{"compound": "(110)-oriented epsilon-CoSi surface", "system": "no spin", "method": "r²SCAN", "work function Φ [eV]": 5.06, "expt.": "CoSi (P213): work function 4.87 eV (polycrystal)"}
{"compound": "(110)-oriented Sr2P surface", "space_group": "Fd-3m, #227", "system": "11.0 Å film", "method": "GGA-PBEsol", "work function Φ [eV]": 2.72}
{"compound": "(100)-oriented MnCoSb surface", "space_group": "Fm-3m, #225", "system": "top layer 4 Co, then Sb", "method": "r²SCAN", "work function Φ [eV]": 3.94}
{"compound": "(001)-oriented Ni2Pd surface", "space_group": "I4_1/amd, #141", "method": "r²SCAN", "work function Φ [eV]": 4.86}